DFT results

r²SCAN run on Mg₁₄GaSn (space group No. 123), 119Sn Mössbauer spectrum finished: tin isomer shift referenced to SnO₂ or CaSnO₃ = 2.10 mm/s, quadrupole splitting (QS) at the Sn site = -0.38 mm/s, V_zz(Sn) = 4.61 ×10²¹ V/m², EFG asymmetry parameter η at the Sn site = 0.00
r2SCAN+U run on AgUF₆ (space group No. 132) finished: U-site μ_spin magnitude (incl. SOC) = 0.82 μ_B
HSE06 with spin–orbit coupling run on SrIn2P2 (space group P63/mmc), holes finished: thermoelectric power at 600 K and a carrier density of 1e+18 cm⁻³ = 424 μV K⁻¹, thermoelectric power at 600 K and a carrier density of 1e+19 cm⁻³ = 232 μV K⁻¹, thermoelectric power at 600 K and a carrier density of 1e+20 cm⁻³ = 83 μV K⁻¹
r²SCAN run on Ga2GeO5 (space group P2/m) finished: cell volume per atom = 12 Å³ per atom
r²SCAN run on Ba2PtAu2 (space group C2/m) finished: K_0 = 45 GPa
r²SCAN run on MgRh₃ (space group No. 44) finished: average QTAIM atomic volume of Mg = 5.0 Å³, average QTAIM atomic volume of Rh = 17.2 Å³
r²SCAN run on Pd₄S (space group No. 114), neutral palladium monovacancy (V(Pd)), Pd-rich limit finished: ΔE_f without atomic relaxation = 0.76 eV, change in net magnetisation = 0.0 μ_B
r2SCAN+rVV10 run on C11H17NO3 (space group P1) finished: E(VB) − E(VB−1) = 0.23 eV
r2SCAN+rVV10 run on C₃H₅N₁₃O₂ (space group No. 15) finished: nearest-neighbour bond length d(H–N) = 1.01 Å, nearest-neighbour bond length d(H–O) = 1.21 Å, nearest-neighbour spacing d(N–N) = 1.27 Å, nearest-neighbour bond length d(C–N) = 1.31 Å, nearest-neighbour bond length d(O–N) = 1.31 Å
HSE run on AcBiSnO₆ (space group No. 163) finished: calculated smallest valence-to-conduction band separation at the same k-point = 3.48 eV, calculated E_g (with SOC) = 3.38 eV, calculated minimum vertical band gap in the presence of SOC = 3.38 eV
r²SCAN run on Ca2CoRu3Si4 (space group P-4m2) finished: N_3d(E_F) of Ca in states/(eV·Ca atom) = 0.41, N_3d(E_F) of Co in states/(eV·Co atom) = 0.59, N_4d(E_F) of Ru in states/(eV·Ru atom) = 0.69, N_3p(E_F) of Si in states/(eV·Si atom) = 0.24
r²SCAN run on Hf₂FeB₂ (space group No. 127) finished: average QTAIM atomic volume of Hf = 12.0 Å³, average QTAIM atomic volume of Fe = 13.8 Å³, average QTAIM atomic volume of B = 11.6 Å³